formula & space group & case & theory & remark & result & measured \\
\hline
matlockite-type strontium chloride fluoride & P4/nmm & CB electrons & r2SCAN + SOC & - & maximum PF/τ at 900 K with a Seebeck coefficient of at least 100 μV/K in magnitude 17 ×10¹⁰ W/(m K² s) & - \\
Ga5P4Sb & I-4m2 & - & DFT-HSE06 & - & electron effective mass m* 0.18 m₀ & - \\
hexagonal Y3RuIn3Ge2 & P-62m & - & DFT-r2SCAN & - & reflection dip wavelength λ_dip 570 nm; reflectance at the dip minimum 45 % & - \\
PtAl(100) on indium niobate (11-1) & - & - & r2SCAN+rVV10 & this method failed a lab check: work of separation & W_sep 1.38 J/m^2 & - \\
tetragonal Hf5Ga2Bi & I4/mcm & - & DFT-r2SCAN & - & absolute value of the nuclear quadrupole coupling constant of bismuth 62.9 MHz; Bi NQR frequency ν_NQR (highest line) 10.5 MHz & - \\
rutile-type iridium(IV) oxide & - & - & r2SCAN+rVV10 & - & density ρ 11.78 g cm⁻³; atomisation energy per atom 5.42 eV atom⁻¹; electronic DOS g(EF) 0.462 per eV per atom & density 11.7 g/cm³ (tetragonal, 298 K), cohesive energy 4.6736 eV per atom (tetragonal, 0 K) \\
monoclinic Ac4N2S3 & C2/m & - & DFT-HSE06 & - & frequency of the lowest Γ-point optical mode (negative values denote imaginary frequencies) 62.46 cm-1 & - \\
orthorhombic Cr3CoN & Cmcm & - & DFT-r2SCAN & - & D(EF) 0.68 per eV per atom & - \\
tetragonal InPbTe2 & P4/mmm & - & SCAN & doubtful: it includes the strain energy of another functional's geometry & ΔEf -0.33 eV atom⁻¹ & - \\
tetragonal HfMgTi2Sb2 & I4mm & - & SevenNet-0 (machine-learned potential) & - & V/N 21.0 Å^3/atom & - \\
tetragonal In4GaBi & P4/mmm & - & DFT-r2SCAN & - & intraband plasma frequency 8.30 eV; root mean square (RMS) electron velocity on the Fermi surface 12.3 ×10⁵ m/s; ρ·λ 9.13 ×10⁻¹⁶ Ω m²; ωp,min 7.85 eV; plasma frequency along the direction where it is highest 8.52 eV; resistivity scaling figure of merit ρλ for the best axis 8.67 ×10⁻¹⁶ Ω m² & - \\
monoclinic CdN6 & C2 & - & PET-OMAD-S (machine-learned potential) & - & V/N 14.8 Å^3/atom & - \\
zinc-blende boron monophosphide & - & - & DFT-r2SCAN & - & powder d_eff 8.70 pm/V; d_max for E(2ω) ∥ E(ω) 11.9 pm/V; optical index n 2.957; Miller's ratio 0.019 pm/V & refractive index 3.251 (at 500 nm, 298 K) \\
AuPS2 & Pm & +1% biaxial strain in the (100) plane & r2SCAN+D4 & - & total energy per atom referenced to zero strain 1.702 meV/atom; avg. in-plane stress (+ = tension) 1.214 GPa & - \\
CsRbSiTeS2 & C2/m & - & r2SCAN+rVV10 & - & modulus of rigidity 7.6 GPa; Young's modulus 19.7 GPa; ν 0.30; density ρ 3.53 g cm⁻³; B 15.9 GPa; universal anisotropy factor AU 4.9 & - \\
cubic Hf2IrPd & Fm-3m & - & DFT-r2SCAN & - & intraband plasma frequency 5.41 eV; root mean square (RMS) electron velocity on the Fermi surface 5.12 ×10⁵ m/s; ρ·λ 8.84 ×10⁻¹⁶ Ω m² & - \\